First-principles data

| formula | space group | method | total magnetic moment [μB/formula unit] |
|---|---|---|---|
| Ba2ZrTiO6 | Fm-3m | r2SCAN+rVV10 | 0.00 |